Simulation summary

[r2SCAN] tetragonal ditungsten boride (W2B) (I4/mcm, No. 140), B_W + W_B antisite pair, charge: 0: antisite pair formation energy (nearby sites) = 7.58 eV
[HSE12] orthorhombic arsenic(III) sulfide (As2S3) (Pnma, No. 62): calculated lowest direct band-gap energy E_dir = 2.160 eV [expt.: As2S3 (phase not stated): smallest direct gap = 2.8 eV (single crystal, absorption)]
[r2SCAN+rVV10] rhombohedral Bi2Se3(0001)/cubic MgTe2(100) junction: work of separation per unit area = 0.222 J/m², d_min (film–substrate) = 3.28 angstrom, interfacial dipole = 0.0261 eV
[r2SCAN] monoclinic WPt8Zn2 (C2/m, No. 12): V_zz(W) = -4.19 ×10²¹ V/m², V_zz(Zn) = -1.91 ×10²¹ V/m², electric field gradient asymmetry η at the zinc nucleus = 0.28, magnitude of C_Q(Zn) = 5.64 MHz, Zn NQR frequency ν_NQR (highest line) = 1.67 MHz